First-principles data

Nb3Mo3TlIn2B6 (Immm) by r2SCAN+rVV10 → unit cell volume (60 atoms) 844.8 Å³
BaZn2Al (R-3m) by r²SCAN → cell volume V (hexagonal axes, Z = 3) 301.1 Å³, volume per atom 25.09 Å³
NaSiBO4 (I-4) by r²SCAN → volume of the unit cell 150.1 Å³, number of formula units Z 2
Ga2NP (P3m1) by BEEF-vdW → cell volume 130.2 Å³, number of formula units Z 2
CsRbBi2S4 (C2) by HSE06 → unit cell volume 589.1 Å³, number of formula units Z 2
Ta5Ge3 (I4/mcm) by PBEsol → cell volume V 521.0 Å³, number of formula units Z 4
SrHg3Ga (I4mm) by HSE12 → unit-cell volume 255.9 Å³, number of atoms in the cell 10
RbGaS2 (Ama2) by HSE06 → cell volume V (Z = 4) 527.4 Å³
Y3Mg4 (I4/mmm) by r²SCAN → cell volume V (Z = 2) 380.7 Å³
CdSn3O4 (P4mm) by rVV10 → unit cell volume (8 atoms) 148.9 Å³
AlAsS4 (I-4) by r2SCAN+D3(BJ)-ATM → unit cell volume (12 atoms) 281.6 Å³
MgMn4S6 (R-3) by PBEsol → unit cell volume (hexagonal axes) 502.5 Å³, number of atoms in the cell 33
Sc2SnGe (P21/m) by r²SCAN → unit cell volume 512.6 Å³, number of formula units Z 6
perovskite-type ScRh3B by r²SCAN → conventional cell volume (5 atoms) 68.50 Å³
PdPt2Sb2 (R-3m) by MS1 → unit cell volume (hexagonal axes, 15 atoms) 291.6 Å³
TaNb3Mo (Cm) by r²SCAN → unit cell volume 174.7 Å³, number of formula units Z 2